Calculated properties

Within BLYP, rock salt lithium chloride (Fm-3m, no. 225) is found to have a unit cell volume (8 atoms) of 143.1 Å³.

NaLiSr2F6 (Fm-3m) was studied in DFT (r2SCAN), where its unit cell volume equals 490.8 Å³ and its number of atoms in the cell equals 40.

In5GaAs6 (P31m) was studied in DFT (r2SCAN), where its unit cell volume (Z = 1) equals 329.4 Å³.

Within DFT (r2SCAN), intermetallic La4Ir3RhAu2 (Cm, no. 8) is found to have a unit cell volume (Z = 2) of 469.4 Å³ and a volume per atom of 23.47 Å³.

Within DFT (r2SCAN), Li3CeZr2S6 (C2/m) is found to have a unit cell volume of 459.4 Å³ and a number of atoms in the cell of 24.

Cr2PCl (P4mm, no. 99) was studied in DFT (LDA) (remark: doubtful: the cell isn't fully relaxed), where its unit cell volume equals 63.15 Å³, its number of atoms in the cell equals 4 and its volume per atom equals 15.79 Å³.

Al6P5As (C222, no. 21) was studied in DFT (r2SCAN), where its unit cell volume equals 500.6 Å³ and its number of formula units Z equals 2.

Within PET-OMat-S (machine-learned potential), Rh2Pd3 (R-3m) is found to have a unit cell volume (hexagonal axes, Z = 3) of 221.6 Å³.

Within r2SCAN+rVV10, the potassium tantalum oxide K3TaO4 (C2/m, no. 12) is found to have a unit cell volume (Z = 8) of 1015 Å³.

Within PBE+U, the cobalt bismuth chromium oxide CoBi2CrO6 (P-1, no. 2) is found to have a unit cell volume (Z = 2) of 249.6 Å³.

Within rVV10, 1T-chromium diselenide is found to have a unit cell volume of 62.56 Å³ and a number of formula units Z of 1.

CuGa2O4 (Pmma) was studied in r2SCAN+U, where its unit cell volume (Z = 4) equals 288.7 Å³.

Ni4GeSi (P-6m2, no. 187) was studied in DFT-PBEsol, where its unit cell volume (6 atoms) equals 66.07 Å³.

Within DFT (r2SCAN), the technetium cobalt germanide Tc5CoGe2 (Amm2, no. 38) is found to have a unit cell volume of 222.2 Å³ and a number of formula units Z of 2.

the cesium iron oxide Cs13Fe17O32 (I-4, no. 82) was studied in r2SCAN+U, where its unit cell volume (124 atoms) equals 2277 Å³ and its volume per atom equals 18.36 Å³.

Within PET-OMat-S (machine-learned potential), MgRhPtAl (F-43m) is found to have a unit cell volume of 232.9 Å³ and a number of atoms in the cell of 16.